Simulation summary

| crystal | space group | functional | E_above_hull [meV per atom] | E_coh [eV atom⁻¹] | electronic density of states at the Fermi level N(EF) [per eV per atom] | bare Sommerfeld coefficient [mJ/(mol K²)] | ρ [g/cc] |
|---|---|---|---|---|---|---|---|
| La2Pd3Zn4Ga | P-4m2 | r2SCAN | 51 | 3.52 | 0.53 | 12.6 | 7.93 |